| Compound | Space group | Theory | States at Fermi level with spin-orbit coupling [per eV per atom] |
|---|---|---|---|
| La12Si6Bi | Im-3 | r2SCAN | 0.83 |
| tetragonal MnAuAl2 | P4/mmm | r2SCAN | 0.31 |
| triclinic Ag13Sb2 | P-1 | r2SCAN | 0.27 |
| Hg2PaF6 | P-31m | r2SCAN | 0.07 |